Computed values

crystal & space group & functional & result \\
\hline
AlBN₂ & #156 & PET-OMat-S (machine-learned potential) & cell volume V 33.43 Å³; number of formula units Z 1 \\
IrGe & #194 & r²SCAN & unit cell volume 64.66 Å³; number of formula units Z 2 \\
AlGaAs₂ & #123 & GGA-PBEsol & unit cell volume 73.47 Å³; number of formula units Z 1 \\
Ga₄AsP₃ & #215 & GGA-PBE & cell volume (8 atoms) 172.2 Å³ \\
ScZrRuCo & #99 & GGA-PBEsol & unit cell volume 63.18 Å³; number of formula units Z 1 \\
Zn₄Te₃O & #8 & MACE-MPA-0 (machine-learned potential) & unit cell volume (16 atoms) 414.9 Å³ \\
Y₂Ir₃Zn & #166 & r²SCAN & volume of the unit cell (hexagonal axes) 319.0 Å³; number of atoms in the cell 18 \\
Na₂CdBr₄ & #65 & LDA & unit cell volume (Z = 2) 376.0 Å³ \\